Formula  Symmetry  Functional  Result
TlBrF4  I4/mcm  r2SCAN+rVV10  unit cell volume (24 atoms) 446.6 Å³
TiIrPt2  P4/mmm  DFT (PBEsol)  volume of the unit cell 58.02 Å³; number of formula units Z 1
SrCa3Mg4  P4/mmm  mBEEF  volume of the unit cell 261.7 Å³; number of formula units Z 1; volume per atom 32.71 Å³
BiSe3  R3m  GFN1-xTB (tight binding)  unit cell volume (hexagonal axes, 12 atoms) 268.2 Å³
Sc2InN3  P4/mmm  MACE-MPA-0 (machine-learned potential)  unit cell volume (12 atoms) 144.2 Å³; volume per atom 12.02 Å³
YScAu  I4mm  DFT (PBEsol)  unit cell volume (Z = 2) 139.4 Å³
BaAgSi  P6_3/mmc  DFT (PBEsol)  cell volume 161.2 Å³; number of atoms in the cell 6
Hg3ZrS2Cl6  P-3m1  r2SCAN+rVV10  volume of the unit cell 332.4 Å³; number of formula units Z 1
Ba3HfTa4O15  P4/mbm  r2SCAN meta-GGA  cell volume V 644.0 Å³; number of atoms in the cell 46
K2OsTaO6  Fm-3m  r2SCAN meta-GGA  unit cell volume (Z = 4) 490.4 Å³; volume per atom 12.26 Å³
Ti4IrAg  P4/mmm  r2SCAN meta-GGA  unit cell volume (6 atoms) 97.75 Å³
B3 AlAs  -  r2SCAN meta-GGA  unit cell volume (8 atoms) 182.9 Å³
YGaP2  P-4m2  DFT (PBE)  unit cell volume (Z = 1) 103.9 Å³
MgBe2Zn2S5  R3m  SevenNet-l3i5 (machine-learned potential)  cell volume V (hexagonal axes, Z = 3) 551.6 Å³
Ti2VC2  R-3m  MS1  cell volume (hexagonal axes, Z = 3) 171.0 Å³
NaCd2PuO6  R3  r2SCAN+U  unit cell volume (hexagonal axes, 30 atoms) 412.8 Å³
MgGeN2  P3m1  DFT (PBE)  volume of the conventional unit cell 49.31 Å³; number of atoms in the cell 4
W3MoTe2Se6  P-6m2  r2SCAN+rVV10  unit-cell volume 262.0 Å³; number of formula units Z 1
GaAl2NAs2  Imm2  DFT (PBEsol)  unit cell volume (Z = 2) 216.8 Å³
Mg2Zn2SnWO8  C2/m  DFT (PBEsol)  unit cell volume 323.1 Å³; number of atoms in the cell 28
Sc3TiSn2N2  P3m1  BEEF-vdW  conventional cell volume (8 atoms) 132.1 Å³
Cu2Hg3S4  C2/c  r2SCAN meta-GGA  cell volume V 775.8 Å³; number of atoms in the cell 36
Y6GeTe2S3  C2/m  r2SCAN meta-GGA  unit cell volume 589.9 Å³; number of formula units Z 2
Cd2Zn3S2Se3  R3m  PET-OMat-S (machine-learned potential)  conventional cell volume (hexagonal axes) 738.1 Å³; number of formula units Z 3